Q: What does DFT (r2SCAN) give for monoclinic Ga₂CaLi₃ (space group C2/m, #12)?
A: The shear modulus is 21 GPa and the Young's modulus is 53 GPa.

Q: What does DFT (r2SCAN) give for Sr2Ca4As3F2 (space group I4/mmm)?
A: The field gradient Vzz (Sr) is -3.13 ×10²¹ V/m², the field gradient's asymmetry (Sr) is 0.00, the quadrupole coupling size (Sr) is 23.1 MHz, the highest NQR line (Sr) is 3.85 MHz, the field gradient Vzz (Ca) is 1.66 ×10²¹ V/m² and the field gradient's asymmetry (Ca) is 0.06.

Task: estimate the r²SCAN shifted to the HSE06 gap result for trigonal PdZnMgF₆ (space group P3̄1c, #163).
Answer: onset of direct absorption at 1 per μm 4.31 eV, computed onset above band gap 0.01 eV, onset of direct absorption at 10 per μm 4.33 eV, direct absorption at 589 nm 0.00 per μm and efficiency of an ideal solar cell 0.5 μm thick by direct absorption 0.0 %

Task: estimate the DFT (r2SCAN) result for Pt3CuAl (space group Cmcm).
Answer: field gradient Vzz (Cu) -2.08 ×10²¹ V/m², field gradient's asymmetry (Cu) 0.07, quadrupole coupling size (Cu) 11.1 MHz, highest NQR line (Cu) 5.54 MHz, field gradient Vzz (Al) -0.81 ×10²¹ V/m² and field gradient's asymmetry (Al) 0.05